DFT results

Task: estimate the r²SCAN result for Sc6UO12 (R-3, rhombohedral).
Answer: distance to the next valence band 0.00 eV